Computed values

monoclinic Sr2Cu2HfSe5 (C2/m) by PBEsol -> conventional cell volume (Z = 2) 447.9 Å³
rhombohedral RbTe2Se6 (R-3m) by r2SCAN -> cell volume V (hexagonal axes, Z = 6) 1903 Å³
orthorhombic ZnMn3Fe2O8 (Imm2) by r2SCAN+U -> volume of the conventional unit cell (28 atoms) 307.2 Å³
Y2Zn2Ga (Cmmm) by r2SCAN -> volume of the unit cell 209.8 Å³, number of atoms in the cell 10
orthorhombic NdSb2 (Cmce) by r2SCAN+rVV10 -> unit cell volume 702.2 Å³, number of atoms in the cell 24
VMo (Cmmm) by r2SCAN+SOC -> unit cell volume (Z = 2) 57.60 Å³, volume per atom 14.40 Å³
orthorhombic ordered Si1.5Ge0.5C (Cmc2_1) by PET-MAD-S 1.6 (machine-learned potential) -> volume of the conventional unit cell 316.5 Å³, number of atoms in the cell 24
Na6CSe (Pmmm) by PET-OMAD-S (machine-learned potential) -> unit cell volume (8 atoms) 225.5 Å³
Ag2CdHfS2Te2 (Fmm2) by r2SCAN -> volume of the conventional unit cell 918.1 Å³, number of formula units Z 4
tetragonal SrAl2Te4 (I422) by r2SCAN+rVV10 -> conventional cell volume 462.3 Å³, number of formula units Z 2, volume per atom 33.02 Å³
orthorhombic BaSrCoNiO5 (Pmmm) by LDA -> conventional cell volume (Z = 1) 108.5 Å³
D022 TaAl3 (I4/mmm) by PBEsol -> cell volume (8 atoms) 124.4 Å³
monoclinic Ga8Al2N4As5P (Pm) by SevenNet-l3i5 (machine-learned potential) -> unit cell volume (Z = 1) 364.1 Å³
tetragonal YAlSi (P4/nmm) by PBEsol -> cell volume V 114.6 Å³, number of atoms in the cell 6
AlVO4 (I-4m2) by PBE -> conventional cell volume (12 atoms) 125.1 Å³, volume per atom 10.43 Å³
orthorhombic RhSbO4 (Cmmm) by LDA -> cell volume 130.9 Å³, number of atoms in the cell 12
BePdF6 (C2) by r2SCAN -> unit cell volume (Z = 2) 218.7 Å³
trigonal Ge3S2Te (P-3m1) by LDA -> unit-cell volume 124.2 Å³, number of formula units Z 1
tetragonal Os2Ni9As (P4/mmm) by PBEsol -> volume of the conventional unit cell 134.9 Å³, number of formula units Z 1
Co5Ge2Bi (P63/mmc) by r2SCAN+rVV10 -> cell volume V (Z = 2) 213.9 Å³
Ba2Sc2CAs2 (P-6m2) by PBEsol -> unit cell volume 185.5 Å³, number of atoms in the cell 7, volume per atom 26.51 Å³
tetragonal HfPtAg2 (I4/mmm) by LDA -> cell volume 131.3 Å³, number of atoms in the cell 8
orthorhombic Zn2CuAg12 (Immm) by r2SCAN -> unit cell volume (30 atoms) 494.9 Å³, volume per atom 16.50 Å³
hexagonal BaAuAs (P-6m2) by PET-OMat-S (machine-learned potential) -> unit-cell volume (Z = 1) 85.38 Å³, volume per atom 28.46 Å³